## rock-salt NpTe
r2SCAN+rVV10 results
unit-cell volume (Z = 4): 246.6 Å³
volume per atom: 30.83 Å³